Within r²SCAN, Ca₃Sb (No. 221) is found to have a total magnetic moment of 0.00 μB per formula unit. Rh₃CoO₆ (No. 4) was studied in r²SCAN, where its total magnetic moment equals 0.00 μB per formula unit. Within PW91, cubic antiperovskite ZnMn₃C is found to have a total magnetic moment of 6.82 μB per formula unit. Fe₂Lu₂O₃Se₂ (No. 139) was studied in SOGGA (remark: another spin order may be lower), where its total magnetic moment equals 6.31 μB per formula unit.